* Rb2CdSnCl6 (space group R-3): HSE06 hybrid DFT cell volume V (hexagonal axes) 927.9 Å³, number of atoms in the cell 30
* SrAl₂Se₄ (space group I422): HSEsol cell volume V 363.9 Å³, number of atoms in the cell 14
* RuNiCu₄ (space group P4/mmm): HSEsol+SOC cell volume V (Z = 1) 69.03 Å³
* NaPO₃NH₃ (space group R3̄): r²SCAN+rVV10 cell volume V (hexagonal axes, 54 atoms) 520.6 Å³